- CoPt0.25Sn0.75F6 (R-3), random mixed crystal: r²SCAN+U mean atomic volume 13.1 A^3/atom
- Tl2ThAs2O6 (C2/m): r²SCAN+rVV10 shifted to the HSE06 gap absorption threshold for vertical transitions at α = 1 μm⁻¹ 4.05 eV, calculated absorption threshold measured from the band-gap energy 0.60 eV, absorption threshold for vertical transitions at α = 10 μm⁻¹ 4.68 eV, α_direct at λ = 589 nm 0.00 per μm, ideal PCE at 0.5 μm absorber thickness (direct transitions only) 0.2 %
- tetragonal MoPt2Ni (P4/mmm): hybrid DFT (HSE06) frequency of the lowest Γ-point optical mode (negative values denote imaginary frequencies) 103.7 cm^-1
- tetragonal RbIn9As8Te2 (P4_2/mmc): hybrid DFT (HSE06) calculated band-gap energy 0.47 eV
- monoclinic AlCrO4F (C2/m): r²SCAN+rVV10 magnetic moment 0.00 Bohr magnetons per atom
- orthorhombic K2NaCaCl5 (Cmc2_1): r²SCAN+rVV10 electron mass parallel to the a-axis 0.42 m₀, electron m* (∥ c) 0.57 m₀, effective electron mass in the b direction 0.58 m₀
- orthorhombic TaIrSi (Pnma), Mn substitutional on Ta (Mn_Ta), sublattice concentration 1/8: TM DOS within ~0.4 eV of EF 0.399 states/eV per atom, spin polarization around the Fermi energy 8.46 %, total magnetization of the cell 2.904 μB, highest spin magnetic moment among all atomic sites 3.315 μB
- monoclinic ZrTiGe2N5 (P2/c): DFT (r2SCAN) density 5.63 g/cm³, formation energy with respect to competing phases 81 meV atom⁻¹, energy of cohesion 5.59 eV atom⁻¹, total DOS at the Fermi energy 0.13 per eV per atom